First-principles data

Sb6S2Te7 (space group C2/m, no. 12); MACE-MPA-0+D3(BJ) (machine-learned potential); conventional cell volume 891.5 Å³; number of atoms in the cell 30
In6GaAs7 (space group R3m, no. 160); PBE; unit cell volume (hexagonal axes, Z = 3) 1210 Å³; volume per atom 28.81 Å³